Computed values

Formula & Symmetry & Case & Theory & Remark & Result \\
\hline
Ruddlesden–Popper Zr₂Ba₃O₇ & - & O self-interstitial, growth conditions giving the lowest defect formation energy & r2SCAN with HSE06 band edges & further charges may be stable & formation energy in the +2 charge state with the Fermi level at the valence band maximum 1.21 eV; formation energy in the +1 charge state with the Fermi level at the valence band maximum 1.38 eV; formation energy in the 0 charge state with the Fermi level at the valence band maximum 1.38 eV; formation energy in the -1 charge state with the Fermi level at the valence band maximum 4.26 eV; formation energy in the -2 charge state with the Fermi level at the valence band maximum 6.34 eV \\
alpha-V₂O₅ & - & C dopant on an O site, Wyckoff site 2a, (x, y, z) = (0.25, 0.25, 1.01), atomic chemical potentials minimizing the defect formation energy & r2SCAN+rVV10 with HSE06 band edges & further charges may be stable & formation energy in the +4 charge state with the Fermi level at the valence band maximum -3.82 eV; formation energy in the +3 charge state with the Fermi level at the valence band maximum -2.14 eV \\
P2N6H10S & P21/c & F on S's site, in equilibrium with the phases into which the crystal would decompose & r2SCAN+rVV10 with HSE06 band edges & - & formation energy in the +1 charge state with the Fermi level at the valence band maximum -1.20 eV; formation energy in the 0 charge state with the Fermi level at the valence band maximum 2.37 eV; formation energy in the -1 charge state with the Fermi level at the valence band maximum 4.69 eV \\
Cu2MgSiSe3S & Cm & Se vacancy, site 2a at 0.64 0 0.23, in the growth that favours it most & r2SCAN with HSE06 band edges & - & formation energy in the +2 charge state with the Fermi level at the valence band maximum 1.44 eV; formation energy in the +1 charge state with the Fermi level at the valence band maximum 2.18 eV; formation energy in the 0 charge state with the Fermi level at the valence band maximum 2.42 eV; formation energy in the -1 charge state with the Fermi level at the valence band maximum 4.04 eV; formation energy in the -2 charge state with the Fermi level at the valence band maximum 5.93 eV \\
HfO₂ & P4₂/nmc & Eu dopant on a Hf site, growth conditions giving the lowest defect formation energy & r2SCAN with HSE06 band edges & further charges may be stable & formation energy in the +3 charge state with the Fermi level at the valence band maximum 1.97 eV; formation energy in the +2 charge state with the Fermi level at the valence band maximum 2.67 eV; formation energy in the +1 charge state with the Fermi level at the valence band maximum 2.59 eV; formation energy in the -1 charge state with the Fermi level at the valence band maximum 2.96 eV; formation energy in the -2 charge state with the Fermi level at the valence band maximum 7.11 eV; formation energy in the -3 charge state with the Fermi level at the valence band maximum 12.88 eV \\
ordered BaZr₀.₅Ti₀.₅O₃ & Fm-3m & Al dopant on a Zr site, growth conditions giving the lowest defect formation energy & r2SCAN with HSE06 band edges & - & formation energy in the -1 charge state with the Fermi level at the valence band maximum 2.64 eV \\
vacancy-ordered double perovskite Cs₂TeI₆ & - & Sn dopant on a Te site, chemical potentials set by the host's decomposition products & r2SCAN+rVV10 with HSE06 band edges & further charges may be stable & formation energy in the 0 charge state with the Fermi level at the valence band maximum -0.02 eV; formation energy in the -1 charge state with the Fermi level at the valence band maximum 1.55 eV; formation energy in the -2 charge state with the Fermi level at the valence band maximum 3.47 eV \\
Rb₂Se₂ & P-62m & As dopant on a Se site, Wyck. 4h, x/a = 1/3, y/b = 2/3, z/c = 0.2, growth limit with the lowest defect E_f & r2SCAN+rVV10 with HSE06 band edges & - & formation energy in the +1 charge state with the Fermi level at the valence band maximum 1.47 eV; formation energy in the 0 charge state with the Fermi level at the valence band maximum 2.01 eV; formation energy in the -1 charge state with the Fermi level at the valence band maximum 3.82 eV \\
MgGa2SnAs4 & I-42m & interstitial H, in the growth that favours it most & r2SCAN+rVV10 with HSE06 band edges & - & formation energy in the +1 charge state with the Fermi level at the valence band maximum 1.09 eV; formation energy in the -1 charge state with the Fermi level at the valence band maximum 2.81 eV \\
LuYO₄ & Cm & Lu-site vacancy, chemical potentials set by the host's decomposition products & r2SCAN with HSE06 band edges & further charges may be stable & formation energy in the -2 charge state with the Fermi level at the valence band maximum 6.61 eV; formation energy in the -3 charge state with the Fermi level at the valence band maximum 9.01 eV \\
tetragonal ZnP₂ & - & C dopant on a P site, Wyckoff position 8b at (0.01, 0.02, 0.37), most favourable chemical potential limit for the defect & r2SCAN with HSE06 band edges & - & formation energy in the +1 charge state with the Fermi level at the valence band maximum 2.88 eV; formation energy in the 0 charge state with the Fermi level at the valence band maximum 2.52 eV; formation energy in the -1 charge state with the Fermi level at the valence band maximum 3.06 eV \\
Cu2MgSiS4 & I-42m & P on Si's site, in the growth that favours it most & r2SCAN with HSE06 band edges & - & formation energy in the +1 charge state with the Fermi level at the valence band maximum 0.61 eV; formation energy in the 0 charge state with the Fermi level at the valence band maximum 2.37 eV; formation energy in the -1 charge state with the Fermi level at the valence band maximum 4.25 eV; formation energy in the -2 charge state with the Fermi level at the valence band maximum 7.10 eV; formation energy in the -3 charge state with the Fermi level at the valence band maximum 9.51 eV \\
InLaGeS₄ & P2₁ & Ge-site vacancy, growth conditions giving the lowest defect formation energy & r2SCAN+rVV10 with HSE06 band edges & - & formation energy in the -4 charge state with the Fermi level at the valence band maximum 6.93 eV \\
SrSn2Cl6·5H2O & C2/c & O on Cl's site, site 8f at 0.14 0.17 0.96, in equilibrium with the phases into which the crystal would decompose & r2SCAN+rVV10 with HSE06 band edges & - & formation energy in the +1 charge state with the Fermi level at the valence band maximum 0.34 eV; formation energy in the 0 charge state with the Fermi level at the valence band maximum 2.04 eV; formation energy in the -1 charge state with the Fermi level at the valence band maximum 3.28 eV \\
beta-InSe & P6₃/mmc & I dopant on a Se site, growth conditions giving the lowest defect formation energy & r2SCAN+rVV10 with HSE06 band edges & further charges may be stable & formation energy in the +1 charge state with the Fermi level at the valence band maximum 0.08 eV; formation energy in the 0 charge state with the Fermi level at the valence band maximum 1.26 eV; formation energy in the -1 charge state with the Fermi level at the valence band maximum 2.64 eV \\
hexagonal diamond Si & P6₃/mmc & substitutional C, growth conditions giving the lowest defect formation energy & r2SCAN with HSE06 band edges & - & formation energy in the 0 charge state with the Fermi level at the valence band maximum 2.14 eV \\
wollastonite (CaSiO₃) & P-1 & La dopant on a Ca site, 2i, frac. coords. 0.26 0.43 0.7, growth conditions minimizing the defect's E_form & r2SCAN with HSE06 band edges & further charges may be stable & formation energy in the +1 charge state with the Fermi level at the valence band maximum -3.87 eV; formation energy in the -1 charge state with the Fermi level at the valence band maximum 8.17 eV; formation energy in the -2 charge state with the Fermi level at the valence band maximum 15.08 eV; formation energy in the -3 charge state with the Fermi level at the valence band maximum 22.12 eV \\
ordered SrSe₀.₂₅S₀.₇₅ & C2/m & S-site vacancy, Wyckoff 2d, x = 0, y = 0.5, z = 0.5, most favourable chemical potentials for this defect & r2SCAN+rVV10 with HSE06 band edges & further charges may be stable & formation energy in the +2 charge state with the Fermi level at the valence band maximum -3.85 eV; formation energy in the +1 charge state with the Fermi level at the valence band maximum -2.33 eV; formation energy in the 0 charge state with the Fermi level at the valence band maximum 0.45 eV \\
ordered Mg₀.₂₅Zn₀.₇₅Se & I-42m & Al dopant on a Zn site, Wyckoff position 2b at (0, 0, 0.5), most favourable chemical potential limit for the defect & r2SCAN with HSE06 band edges & - & formation energy in the +1 charge state with the Fermi level at the valence band maximum -1.75 eV; formation energy in the 0 charge state with the Fermi level at the valence band maximum 0.90 eV \\
Al₃Fe & P4₂/mnm & Fe-site vacancy, growth conditions giving the lowest defect formation energy & r2SCAN with HSE06 band edges & - & formation energy in the +2 charge state with the Fermi level at the valence band maximum 2.34 eV; formation energy in the 0 charge state with the Fermi level at the valence band maximum 1.95 eV; formation energy in the -1 charge state with the Fermi level at the valence band maximum 2.30 eV; formation energy in the -2 charge state with the Fermi level at the valence band maximum 3.14 eV; formation energy in the -3 charge state with the Fermi level at the valence band maximum 4.16 eV; formation energy in the -4 charge state with the Fermi level at the valence band maximum 5.17 eV \\
Al₅As₃S₃ & Pmm2 & F dopant on a S site, Wyckoff position 1b at (0, 0.5, 0.81), most favourable chemical potential limit for the defect & r2SCAN with HSE06 band edges & further charges may be stable & formation energy in the +1 charge state with the Fermi level at the valence band maximum -0.63 eV; formation energy in the -1 charge state with the Fermi level at the valence band maximum 3.46 eV \\
BaSr2O3 & P-3m1 & Ni on Sr's site, in the growth that favours it most & r2SCAN with HSE06 band edges & - & formation energy in the 0 charge state with the Fermi level at the valence band maximum 1.85 eV; formation energy in the -1 charge state with the Fermi level at the valence band maximum 4.92 eV; formation energy in the -2 charge state with the Fermi level at the valence band maximum 8.74 eV \\
AlZnON & Pmc2₁ & O-site vacancy, chemical potentials set by the host's decomposition products & r2SCAN with HSE06 band edges & further charges may be stable & formation energy in the +2 charge state with the Fermi level at the valence band maximum -0.42 eV; formation energy in the +1 charge state with the Fermi level at the valence band maximum 1.02 eV; formation energy in the 0 charge state with the Fermi level at the valence band maximum 2.46 eV \\
W₃Se₄S₂ & P-6m2 & N dopant on a Se site, 2g site at (0, 0, 0.4), under growth conditions most favorable to the defect & r2SCAN+rVV10 with HSE06 band edges & further charges may be stable; The perfect crystal gains by a distortion that a defect or a carrier set off in another calculation, so it is probably unstable at 0 K, and these numbers are for the undistorted form & formation energy in the 0 charge state with the Fermi level at the valence band maximum 1.32 eV; formation energy in the -1 charge state with the Fermi level at the valence band maximum 2.03 eV \\